Simulation summary

CoLa₃C₄ (310) (C2/m, monoclinic), spin polarization neglected | r²SCAN+rVV10 | surface energy 1.29 J/m²
AgPSe₃F₆ (C2/m, monoclinic), p-type carriers | HSE06 + SOC | Seebeck coefficient at 900 K (doping 1e+18 per cm³) 781 μV/K | Seebeck coefficient at 900 K (doping 1e+19 per cm³) 583 μV/K | Seebeck coefficient at 900 K (doping 1e+20 per cm³) 385 μV/K | Seebeck coefficient at 900 K (doping 1e+21 per cm³) 195 μV/K